DFT results

Within r²SCAN, AlFeCo2 [P4/mmm] is found to have an ε″ (interband, 0.5 eV) of 11, an ε″ (interband, 0.75 eV) of 37, an ε″ (interband, 1 eV) of 14, an ε″ (interband, 1.25 eV) of 16, an ε″ (interband, 1.5 eV) of 15 and an ε″ (interband, 2 eV) of 29.
CuIr2Ba [R3m] ((0001) biaxial strain, ε = -3.6%) was studied in r²SCAN (remark: without LO-TO splitting), where its maximum zone-center phonon frequency (no LO-TO splitting) equals 241 1/cm.